Computed values

formula, space group, case, measured, functional, theoretical lowest direct band-gap energy E_dir [eV]
strontium magnesium iron oxide (Sr3MgFe2O9), P-3m1, (0001) in-plane biaxial strain of -3%, -, r2SCAN, 1.028
cubic dicalcium stannide, -, -2% [001] uniaxial strain, unstrained Ca2Sn (Pnma): band gap 0.9 eV (298 K), DD-RSH-CAM, 1.065
scandium bismuth sulfide (ScBiS3), R3c, (0001) in-plane biaxial strain of +1%, -, r2SCAN+rVV10, 1.988
YTeBr, Pmmn, -1% biaxial strain in the (001) plane, -, evGW0@PBEsol, 2.499